DFT results

At the r2SCAN+rVV10 level, P21/c Co2Al9(101) on Pn-3m Cu2O(111) (remark: this method failed a lab check: work of separation) shows an interfacial work of separation of 2.43 J/m2.

At the r2SCAN+rVV10 level, CdTe(111)B [F-43m]/Sr2Ge(010) [Pnma] shows an interfacial work of separation of 1.28 J/m2, a minimum interfacial distance of 2.70 Å and a dipole-induced potential shift at the interface of 2.42 eV.

According to r2SCAN+rVV10, TiSi(001) [Pnma]/ZrSe2(0001) [P-3m1] (remark: this method failed a lab check: work of separation) has an interfacial work of separation of 0.92 J/m2.

At the r2SCAN+rVV10 level, PdCu3(110) [Pm-3m]/In2O3(110) [Ia-3] (remark: this method failed a lab check: work of separation) shows an interfacial work of separation of 2.01 J/m2.

At the r2SCAN+rVV10 level, Pd(111) [Fm-3m]/Ti5Te4(110) [I4/m] shows an interfacial work of separation of 2.50 J/m2, a minimum interfacial distance of 2.42 Å and a contact potential difference of 1.49 eV.

At the r2SCAN+rVV10 level, Fe3O4(110) [Fd-3m]/NiAl(110) [Pm-3m] shows an interfacial work of separation of 2.69 J/m2, a minimum interfacial distance of 1.81 Å and a contact potential difference of 0.294 eV.

At the r2SCAN+rVV10 level, HgF2(111) [Fm-3m]/GeS2(001) [P21/c] shows an interfacial work of separation of 0.450 J/m2, a minimum interfacial distance of 1.95 Å and a dipole-induced potential shift at the interface of 0.481 eV.

According to r2SCAN+rVV10, PrMg2(100) [Fd-3m]/Ir(100) [Fm-3m] has an interfacial work of separation of 4.30 J/m2, a minimum interfacial distance of 2.66 Å and a contact potential difference of -2.71 eV.

At the r2SCAN+rVV10 level, BL YCl3 shows a work of adhesion of 0.14 J/m2, a shear stiffness of 8.6 GPa/nm and a vdW gap between facing atomic planes of 2.961 Å.

According to r2SCAN+rVV10, Im-3m Na(100) on Cmcm ZrSi2(001), fit 3 has an interfacial work of separation of 0.914 J/m2, a minimum interfacial distance of 2.76 Å and a contact potential difference of -1.74 eV.

According to r2SCAN+rVV10, Ni2In3(0001) [P-3m1]/In(101) [I4/mmm] has an interfacial work of separation of 1.59 J/m2, a minimum interfacial distance of 2.64 Å and a contact potential difference of 0.331 eV.

According to r2SCAN+rVV10, BaNiO3(10-10) [P63/mmc]/K2SiF6(111) [Fm-3m] has an interfacial work of separation of 0.515 J/m2, a minimum interfacial distance of 2.81 Å and a dipole-induced potential shift at the interface of -0.125 eV.